Simulation summary

## Be3CdSe4 (P-43m)
PET-OMat-S+D3(BJ) (machine-learned potential) results
enthalpy of mixing ΔH_mix from the F-43m end members BeSe and CdSe: 92.13 meV/atom